DFT (r2SCAN) gives the Ga<sub>3</sub>AsS<sub>3</sub>(11-20) surface (space group R3m) a surface energy of 0.5 J/m2.

DFT (r2SCAN) gives ordered AlP<sub>0.5</sub>As<sub>0.5</sub> (space group P3m1) (+2.4% biaxial strain in the (0001) plane, other dimensions held) an energy relative to the unstrained cell of 15.40 meV/atom and a mean in-plane stress, positive in tension of 4.525 GPa.

hybrid DFT (HSE06) predicts that GdMnTeO<sub>6</sub> (space group C2/c) has a sizes of the largest moments within atomic spheres (Gd) of 6.88 μB and a sizes of the largest moments within atomic spheres (Mn) of 3.35 μB.

DFT (r2SCAN) gives SrHgF4 (space group Cmcm) a formation energy of -2.8 eV/atom.

r2SCAN+rVV10 predicts that Na<sub>2</sub>SrPbSnTeSe<sub>3</sub> (space group R3m) has a formation energy of -1.1 eV/atom.

r2SCAN+rVV10 predicts that Im-3m Li(110) on I-42d CuGaSe2(101) has a shortest distance across of 2.40 Å and an interface dipole of -1.13 eV.

DFT (r2SCAN) gives ZrPt5Sb (space group P4/mmm) a formation energy of -0.8 eV/atom.

revPBE+D3 predicts that smithsonite (ZnCO<sub>3</sub>) has a formation energy of -1.4 eV/atom. When it is measured, the formation enthalpy is -817 kJ/mol (smithsonite, 298.15 K).